DFT results

NaMgMn2O4 [P-1] was studied in r2SCAN+U, where its energy above hull equals 33 meV/atom and its density equals 4.43 g/cm³.
rhombohedral As2 Cs4 Hg1 [R-3m, #166] was studied in r2SCAN+rVV10, where its energy above hull equals 0.0 meV/atom, its cohesive energy equals 2.00 eV/atom, its density equals 4.52 g/cm³ and its formation energy with spin-orbit coupling equals -0.591 eV/atom.
When MnMoO4 (α, C2/m) is measured, the density is 4.05 g/cm³ (297 K, pycnometry). orthorhombic manganese(II) molybdate [Cmcm, #63] was studied in r2SCAN+U, where its energy above hull equals 20 meV/atom and its density equals 4.22 g/cm³.
Within r2SCAN+rVV10, orthorhombic Ag1 La2 S4 Tl1 [Cmcm, #63] is found to have an energy above hull of 29 meV/atom, a cohesive energy of 4.96 eV/atom, a density of 5.60 g/cm³ and a formation energy with spin-orbit coupling of -1.652 eV/atom.
cubic Fr₂NaCmF₆ [Fm-3m, #225] was studied in DFT-r2SCAN, where its energy above hull equals 0.0 meV/atom, its density equals 6.94 g/cm³, its net moment equals 7 μB per formula unit and its formation energy with spin-orbit coupling equals -3.423 eV/atom.
Within r2SCAN+rVV10, triclinic K4 P2 Pd1 S8 [P-1, #2] is found to have an energy above hull of 0.0 meV/atom, a cohesive energy of 3.65 eV/atom and a density of 2.54 g/cm³.
Within DFT-r2SCAN, orthorhombic In2 O5 Pb1 [Cmcm, #63] is found to have an energy above hull of 43 meV/atom, a cohesive energy of 4.20 eV/atom, a density of 7.18 g/cm³ and a formation energy with spin-orbit coupling of -1.443 eV/atom.
orthorhombic B3 H14 Li2 N1 [Pnma, #62] was studied in DFT-r2SCAN, where its energy above hull equals 18 meV/atom, its cohesive energy equals 3.30 eV/atom and its density equals 0.79 g/cm³.
rhombohedral N4 Na3 O12 Rb1 [R32, #155] was studied in DFT-r2SCAN, where its energy above hull equals 22 meV/atom, its cohesive energy equals 3.85 eV/atom and its density equals 2.40 g/cm³.
Within DFT-r2SCAN, rhombohedral Ag₃CmS₃ [R-3, #148] is found to have an energy above hull of 22 meV/atom, a cohesive energy of 3.91 eV/atom, a density of 7.17 g/cm³, a net moment of 0.00 μB per formula unit and a formation energy with spin-orbit coupling of -0.859 eV/atom.
Cs2SrThO4 [P2/m] was studied in DFT-r2SCAN, where its energy above hull equals 0.0 meV/atom, its cohesive energy equals 5.33 eV/atom, its density equals 6.42 g/cm³ and its formation energy with spin-orbit coupling equals -2.775 eV/atom.
Experimentally, K2Cu(SO4)2·6H2O (P21/c) has a density of 2.22 g/cm³ (cyanochroite, single crystal). Within DFT-r2SCAN, K2Cu(SO4)2·6H2O [P21/c] is found to have an energy above hull of 0.0 meV/atom, a cohesive energy of 3.88 eV/atom and a density of 2.27 g/cm³.
Within DFT-r2SCAN, orthorhombic B4 Ra1 S7 [Pmn2₁, #31] is found to have an energy above hull of 23 meV/atom, a cohesive energy of 4.75 eV/atom, a density of 3.98 g/cm³ and a formation energy with spin-orbit coupling of -0.845 eV/atom.
Within DFT-r2SCAN, orthorhombic cobalt monogermanide [Pnma, #62] (remark: One compound that might be among its lowest competing phases, Co19Ge12 (structure by analogy, space group C2, with 31 atoms in its primitive cell), went uncalculated, so the energy above the hull may be too low) is found to have an energy above hull of 0.0 meV/atom.
Within r2SCAN+rVV10, tetragonal K1 P2 Rb1 Yb2 [P4mm, #99] is found to have an energy above hull of 69 meV/atom, a cohesive energy of 3.18 eV/atom, a density of 4.77 g/cm³ and a formation energy with spin-orbit coupling of -0.942 eV/atom.
Within r2SCAN+rVV10, C8H6N4O2 [P21/c] is found to have an energy above hull of 294 meV/atom, a cohesive energy of 5.14 eV/atom and a density of 1.67 g/cm³.
Within DFT-r2SCAN, monoclinic As1 Ge2 Li1 O6 [C2/c, #15] is found to have an energy above hull of 49 meV/atom, a cohesive energy of 4.66 eV/atom and a density of 4.61 g/cm³.
Within DFT-r2SCAN, trigonal Al1 Cu2 O4 Sc1 [P-3m1, #164] is found to have an energy above hull of 83 meV/atom, a cohesive energy of 5.71 eV/atom and a density of 4.83 g/cm³.
SrLaTcN4 [P21/m] was studied in DFT-r2SCAN, where its energy above hull equals 0.0 meV/atom, its cohesive energy equals 5.41 eV/atom and its density equals 5.24 g/cm³.
Within DFT-r2SCAN, triple perovskite NaBa₃Ir₂O₉ [P6₃/mmc, #194] is found to have an energy above hull of 0.0 meV/atom, a cohesive energy of 5.10 eV/atom, a density of 7.37 g/cm³ and a formation energy with spin-orbit coupling of -1.976 eV/atom.
monoclinic Al1 Bi1 O8 P2 [C2/m, #12] was studied in DFT-r2SCAN, where its energy above hull equals 24 meV/atom, its cohesive energy equals 5.40 eV/atom, its density equals 5.04 g/cm³ and its formation energy with spin-orbit coupling equals -2.402 eV/atom.
Within r2SCAN+U, monoclinic Ca2 O6 V1 Zr1 [C2/m, #12] is found to have an energy above hull of 40 meV/atom and a density of 4.43 g/cm³.
orthorhombic Al1 F5 Li2 [Cmcm, #63] was studied in DFT-r2SCAN, where its energy above hull equals 19 meV/atom, its cohesive energy equals 4.92 eV/atom and its density equals 2.63 g/cm³.
Within r2SCAN+rVV10, monoclinic C₂₀H₁₂Cl₄N₂ [P2₁/c, #14] is found to have an energy above hull of 324 meV/atom, a cohesive energy of 5.17 eV/atom and a density of 1.57 g/cm³.